Computed values

With PBE+U, we obtain for Al6NiSr2O12 [R-3] a unit cell volume (hexagonal axes, 63 atoms) of 839.2 Å³.
Calculations on Ba2LuB2O6Cl [P2_1/m] with r2SCAN yield a unit cell volume (Z = 2) of 375.8 Å³.
With r2SCAN+rVV10, we obtain for WMg3P4 [C2/c] a unit cell volume (Z = 4) of 559.7 Å³.
With r2SCAN, we obtain for GaSc5Si2 [I4/mcm] a unit cell volume of 640.3 Å³ and a number of formula units Z of 4.